Calculated properties

[PW91] Ruddlesden-Popper Ba2ZrO4: unit-cell volume (14 atoms) = 242.0 Å³, volume per atom = 17.28 Å³
[r2SCAN+rVV10] Na2NpSbTe4 (space group No. 10): unit-cell volume (8 atoms) = 255.7 Å³
[r2SCAN+rVV10] SrAs (space group No. 189): unit-cell volume = 366.4 Å³, number of formula units Z = 6, volume per atom = 30.53 Å³
[r2SCAN] Al5As4P (space group No. 36): unit-cell volume = 895.6 Å³, number of formula units Z = 4